DFT results

Formula	Space group	System	Theory	Result
Nb2Mo2Mn8InAlSn2	P4/mmm	double counting: fixed, bands: r2scan, kelvin: 600	r2SCAN+DMFT at 600 K with a fixed double counting	magnetic ions' share of the states at the poorer edge of the gap by DMFT, taken as 0 if there is no gap or a wide band sets it 0.00 %
Zr<sub>2</sub>CO	R3m	(10-11) surface, outermost layer Zr, subsurface O	r²SCAN	work function 3.41 eV
RbNa<sub>2</sub>SbBr<sub>6</sub>	R3	-	r2SCAN shifted to the HSE06 gap + spin-orbit coupling	refractive index at long wavelengths 1.95; electronic permittivity 3.78; refractive index at 589 nm 2.05; birefringence at long wavelengths 0.005; birefringence at 589 nm 0.011; Abbe number 12
lanthanum copper gallium selenide La<sub>2</sub>CuGaSe<sub>5</sub>	Cmc2<sub>1</sub>	Mg substituting for La (Mg<sub>La</sub>), 4a (0, 0.12, 0)	HSE06	transition level above valence band (0/-1) 0.03 eV; transition level below conduction band (0/-1) 1.37 eV
La-Au-Al compound La<sub>2</sub>Au<sub>5</sub>Al<sub>5</sub>	Pmmm	-	r²SCAN	formation energy -0.71 eV per atom
C<sub>15</sub>H<sub>12</sub>ClN<sub>3</sub>O<sub>5</sub>	P2<sub>1</sub>	-	r2SCAN+rVV10	electron density of states mass 4.2 m_e; effective density of conduction states at 300 K 2.2e+20 per cm³; distance to the next conduction band 0.00 eV; hole mass 4.8 m_e; hole density of states mass 7.5 m_e; effective density of valence states at 300 K 5.2e+20 per cm³
Zr-Mn-Pd compound ZrMnPd<sub>6</sub>	P4/mmm	-	r²SCAN	quadrupole coupling size (Mn) 2.22 MHz; highest NQR line (Mn) 0.666 MHz
La-Pd-Zn compound LaPd<sub>4</sub>Zn<sub>6</sub>	P-6m2	-	r²SCAN	electrons per atom (filled shells, La 5d) 2.3; band centre from the Fermi level (filled shells, La 5d) -2.28 eV; electrons per atom (filled shells, La 4f) 0.2; band centre from the Fermi level (filled shells, La 4f) -1.81 eV; electrons per atom (filled shells, Pd 4d) 9.5; band centre from the Fermi level (filled shells, Pd 4d) -3.19 eV